{"compound": "cobalt ditelluride (CoTe₂)", "system": "two-dimensional crystal, bilayer, 180° twist, Te on top of Co", "method": "PW91", "density of states within about 0.2 eV of the Fermi energy [states/eV per atom]": 0.595}
{"compound": "ordered Hf₀.₂₅Zr₀.₇₅C", "space_group": "No. 123", "method": "BLYP", "density of states within about 0.2 eV of the Fermi energy [states/eV per atom]": 0.144}
{"compound": "hexagonal close-packed technetium", "method": "GGA-PBE", "density of states within about 0.2 eV of the Fermi energy [states/eV per atom]": 1.012, "mean Fermi speed [10⁵ m/s]": 4.986}
{"compound": "Ti₂Li", "space_group": "No. 139", "method": "DFT-LDA", "density of states within about 0.2 eV of the Fermi energy [states/eV per atom]": 0.813, "mean Fermi speed [10⁵ m/s]": 2.835}